compound, symmetry, theory, quasiparticle weight at valence top, quasiparticle weight at conduction bottom
CuMoO4-III, -, GW (G₀W₀@r2SCAN), 0.66, 0.66
InLiO8Rh4, F-43m, GW (G₀W₀@r2SCAN), 0.71, 0.76
CuN3, I41/amd, GW (G₀W₀@r2SCAN), 0.68, 0.76